When LuCoSi (space group Pnma) is calculated with GGA-PBE, the cell volume V (Z = 4) is 190.4 Å³.

We ran r²SCAN on Gd2CuAuGe2 (space group Pmn2_1) and found that its volume of the conventional unit cell is 246.7 Å³ and its number of atoms in the cell is 12.

When Cu5Si (pentacopper silicide) (space group R32) is calculated with r²SCAN, the volume of the conventional unit cell (hexagonal axes) is 207.2 Å³ and the number of formula units Z is 3.

When LaPtIn3 (space group I4mm) is calculated with r²SCAN, the volume of the conventional unit cell (Z = 2) is 248.9 Å³ and the volume per atom is 24.89 Å³.